Simulation summary

When Al2CuPN4 [I-4] is calculated with r2SCANh, the unit cell volume (16 atoms) is 157.8 Å³.
We ran r2SCAN+U on AlCu2O4 [P2/m] and found that its unit cell volume is 81.76 Å³ and its number of formula units Z is 1.